DFT results

| crystal | symmetry | system | theory | remark | surface electron affinity (EA) [eV] |
|---|---|---|---|---|---|
| Sr3SiO5 (strontium oxyorthosilicate) | I4/mcm | (100) face, outermost layer Sr, subsurface 2 O, from the bulk band edges | r²SCAN | - | -0.95 |
| ordered Mg0.4Cd0.6S (100) surface | I-4m2 | d_slab = 8.2 Å | SOGGA | - | 3.93 |
| Na4MoO2N2 (011) surface | P-1 | outermost layer Na, subsurface Na and N, from the bulk band edges | r²SCAN | - | 0.74 |
| Pb7SnTe8 | Fm-3m | (110) surface, ending in half a plane of Pb4Te4 over Pb3SnTe4, from the bulk band edges | HSE06 | - | 3.68 |
| wolframite-type nickel(II) molybdate (001) surface | P2/c | outermost layer O, subsurface O, from the bulk band edges | r²SCAN+U | - | 5.75 |
| LiBa2Cu3O6 (001) surface | Fmmm | outermost layer 2 Ba, subsurface 2 O, from the bulk band edges | HSE06 | The ionisation energy lies outside the usual range, so it may be wrong | -0.73 |
| walstromite (BaCa2Si3O9) | - | (010) face, outermost layer O (out of SiO), subsurface BaO, Si (out of SiO) and O, from the bulk band edges | HSE06 | - | 0.99 |
| WO(PO4) | Pna21 | (100) surface, ending in O over P, from the bulk band edges | HSE06 | - | 7.17 |